Calculated properties

| crystal | symmetry | system | functional | remark | result |
|---|---|---|---|---|---|
| Y2V2O7 | Fd-3m | Sc substituting for V, 1 in 8 | HSE06 | - | DOS near E_F (about ±0.4 eV) 0.003 states/eV per atom; total spin magnetic moment of the cell 6 μB; max. atomic spin moment m_s 0.882 μB |
| HfZr3Al2C2 | P3m1 | neutral Al vacancy (next to 6 Al and 6 Zr), 32-atom cell | HSE06 | - | DOS near E_F (about ±0.4 eV) 0.320 states/eV per atom |
| Sc3Rh2In3 | P-62m | - | r2SCAN | - | DOS near E_F (about ±0.4 eV) 0.585 states/eV per atom |
| B2 CoAl | Pm-3m | In substituting for Al, 1 in 16 | r2SCAN+SOC | - | DOS near E_F (about ±0.4 eV) 0.477 states/eV per atom |
| Sc6Si2C | Fm-3m | Zr(Sc) defect, 1 in 24 | HSE06 | - | DOS near E_F (about ±0.4 eV) 0.698 states/eV per atom |
| WNbS4 | P-6m2 | - | r2SCAN+D3(BJ) | - | DOS near E_F (about ±0.4 eV) 0.369 states/eV per atom |
| YFeSi | P4/nmm | Zr(Y) defect, 1 in 8 | OFR2 | - | DOS near E_F (about ±0.4 eV) 0.829 states/eV per atom |
| PtAu3Al8 | Pm-3m | - | HSE06 | doubtful | DOS near E_F (about ±0.4 eV) 0.353 states/eV per atom; alloy formation enthalpy from the Fm-3m parent compounds AuAl2 and PtAl2 2.469 meV per atom |
| Sr9Cd4Bi9 | Pbam | +2% biaxial strain in the (010) plane | WC | - | DOS near E_F (about ±0.4 eV) 0.309 states/eV per atom |
| Zn2Co | C2/m | - | r2SCAN | - | DOS near E_F (about ±0.4 eV) 0.650 states/eV per atom |
| Sr2NiZnN | P4/mmm | - | AM05 | - | DOS near E_F (about ±0.4 eV) 0.689 states/eV per atom |
| C10Br22 | P-1 | -1.6% biaxial strain in the (100) plane | r2SCAN | - | DOS near E_F (about ±0.4 eV) 0.162 states/eV per atom |
| Ca2PtAl3 | P63/mmc | V(Al)^{0} defect, 36-atom cell | MS-PBEl | - | DOS near E_F (about ±0.4 eV) 0.374 states/eV per atom |
| SrNbO3 | I4/mcm | - | AM05 | - | DOS near E_F (about ±0.4 eV) 0.257 states/eV per atom |
| Cu2Cr3SbS8 | R-3m | Fe(Cu) defect, 1 in 4 | r2SCAN | - | DOS near E_F (about ±0.4 eV) 0.179 states/eV per atom; degree of spin polarisation around E_F -50.87 %; total spin magnetic moment of the cell 21.01 μB; max. atomic spin moment m_s 3.364 μB |
| Ba2CuAu | P63/mmc | - | WC | - | DOS near E_F (about ±0.4 eV) 0.767 states/eV per atom |
| Fe5PdNi6 | Cmmm | -4.5% uniaxial strain along [100], other dimensions held | r2SCAN | - | DOS near E_F (about ±0.4 eV) 0.615 states/eV per atom; degree of spin polarisation around E_F -55.97 %; max. atomic spin moment m_s 2.942 μB |
| La2Pd3RuGe4 | P-4m2 | neutral La vacancy, 30-atom cell | r2SCAN+SOC | - | DOS near E_F (about ±0.4 eV) 0.454 states/eV per atom |
| BaSrCuO2Se | I4/mmm | - | LDA+U | - | DOS near E_F (about ±0.4 eV) 0.341 states/eV per atom |
| La2Co2SiGeP2 | P21/m | no spin | HISS | - | DOS near E_F (about ±0.4 eV) 0.275 states/eV per atom |
| HfTi3Sn2 | P-3m1 | P-3m1 order with 43% unlike pairs | rSCAN | - | DOS near E_F (about ±0.4 eV) 0.770 states/eV per atom |
| BaNi2SnSb | P4/nmm | V(Sb)^{0} defect, 30-atom cell | GAM | - | DOS near E_F (about ±0.4 eV) 0.618 states/eV per atom |
| CrWB8 | Pmn21 | at 12 GPa | HSE06 | - | DOS near E_F (about ±0.4 eV) 0.069 states/eV per atom |
| Pt7PdGe3Si5 | Pm | Pd(Ge)^{0} defect (next to 2 Ge, 2 Pd and 4 Pt), 32-atom cell | HSE06 | - | DOS near E_F (about ±0.4 eV) 0.190 states/eV per atom |